We ran r²SCAN+rVV10 on Li$_{2}$Ca$_{3}$Ge$_{2}$Te$_{6}$ (space group No. 166) and found that its unit cell volume (hexagonal axes, 39 atoms) is 1099 Å³.
We ran DFT-LDA on Al$_{3}$Te$_{4}$ (space group No. 12) and found that its unit cell volume (14 atoms) is 359.2 Å³.
We ran r²SCAN on ErTb₂K₃O₆ (space group #12) and found that its unit cell volume is 384.2 Å³, its number of formula units Z is 2 and its volume per atom is 16.01 Å³.
When SiSn (space group No. 156) is calculated with GFN1-xTB (tight binding), the unit cell volume is 219.6 Å³ and the number of atoms in the cell is 8.
We ran GGA-PBEsol on Cd$_{4}$HgSSe$_{4}$ (space group No. 160) and found that its unit cell volume (hexagonal axes) is 826.6 Å³ and its number of atoms in the cell is 30.
When Zr$_{3}$TaC$_{2}$ (space group No. 164) is calculated with OFR2, the unit cell volume (Z = 2) is 192.9 Å³.
When In$_{2}$PAs (space group No. 115) is calculated with PET-OMat-S (machine-learned potential), the unit cell volume (4 atoms) is 112.1 Å³.
When Pd$_{3}$Ag$_{4}$ (space group No. 71) is calculated with EAM (force field), the unit cell volume is 222.3 Å³ and the number of atoms in the cell is 14.
We ran SevenNet-0 (machine-learned potential) on Cd$_{3}$GeO$_{4}$ (space group No. 1) and found that its unit cell volume is 138.7 Å³ and its number of atoms in the cell is 8.
When TaNb$_{2}$Mn$_{3}$Co$_{3}$Ga$_{3}$ (space group No. 44) is calculated with SG4, the unit cell volume (24 atoms) is 304.5 Å³.
When VI2 (space group P-3m1) is calculated with LDA+U, the unit cell volume is 92.16 Å³ and the number of formula units Z is 1.
We ran GGA-PBEsol on BaSrAgBi (space group No. 216) and found that its unit cell volume is 531.0 Å³ and its number of formula units Z is 4.
We ran r²SCAN+D3(BJ)-ATM on Hg2TeSe (space group P-4m2) and found that its unit cell volume (4 atoms) is 128.2 Å³.
We ran r²SCAN+rVV10 on Zn$_{4}$TeSe$_{3}$ (space group No. 31) and found that its unit cell volume (16 atoms) is 380.6 Å³ and its volume per atom is 23.79 Å³.
When HgZnS$_{2}$ (space group No. 122) is calculated with r²SCAN, the unit cell volume is 360.0 Å³ and the number of formula units Z is 4.
We ran GGA-PBE on double perovskite Gd$_{2}$NiMnO$_{6}$ and found that its unit cell volume (20 atoms) is 225.4 Å³.
When GaInN$_{2}$ (space group No. 156) is calculated with r²SCAN, the unit cell volume is 54.03 Å³, the number of atoms in the cell is 4 and the volume per atom is 13.51 Å³.
We ran GGA-PBE on TaTe4 (space group P4/mcc) and found that its unit cell volume is 305.0 Å³, its number of atoms in the cell is 10 and its volume per atom is 30.50 Å³.
When NbFeNiSi2 (space group I-4m2) is calculated with MACE-MPA-0 (machine-learned potential), the unit cell volume (Z = 2) is 128.8 Å³.
When Al$_{3}$AsSe$_{3}$ (space group No. 36) is calculated with r²SCAN+rVV10, the unit cell volume is 676.5 Å³ and the number of atoms in the cell is 28.
When K$_{4}$CdAs$_{2}$ (space group No. 166) is calculated with DFT-LDA, the unit cell volume (hexagonal axes) is 735.6 Å³ and the number of formula units Z is 3.
We ran GGA-PBEsol on Hg₂AsBr (space group #156) (remark: doubtful) and found that its unit cell volume is 125.6 Å³ and its number of formula units Z is 1.
When MgCdAt$_{4}$ (space group No. 88) is calculated with PET-MAD-S 1.6+D3(BJ) (machine-learned potential), the unit cell volume (24 atoms) is 1019 Å³ and the volume per atom is 42.44 Å³.
When Li$_{4}$SnSiS$_{6}$ (space group No. 1) is calculated with SevenNet-0 (machine-learned potential), the unit cell volume is 257.3 Å³, the number of atoms in the cell is 12 and the volume per atom is 21.44 Å³.
When Ti2AuH2 (space group I4/mmm) is calculated with r²SCAN+rVV10, the unit cell volume is 108.4 Å³ and the number of formula units Z is 2.
When C$_{4}$N$_{2}$H$_{12}$Cl (space group No. 14) is calculated with GGA-PBEsol, the unit cell volume is 646.3 Å³, the number of atoms in the cell is 76 and the volume per atom is 8.504 Å³.
When hcp Fe (space group P63/mmc) is calculated with DFT-LDA, the unit cell volume (2 atoms) is 19.20 Å³.
We ran r²SCAN on Ba2Zn3Al (space group P-6m2) and found that its unit cell volume (6 atoms) is 174.3 Å³.
When Ca$_{2}$AsCl (space group No. 166) is calculated with r²SCAN+rVV10, the unit cell volume (hexagonal axes) is 313.4 Å³ and the number of atoms in the cell is 12.
We ran rVV10 on Pb$_{4}$C$_{3}$Ge (space group No. 160) and found that its unit cell volume (hexagonal axes) is 550.8 Å³ and its number of atoms in the cell is 24.
When Ga4Al2P3As3 (space group Pm) is calculated with r²SCAN, the unit cell volume is 258.3 Å³ and the number of formula units Z is 1.
When AcPd4Cd (space group F-43m) is calculated with r²SCAN, the unit cell volume is 466.8 Å³ and the number of formula units Z is 4.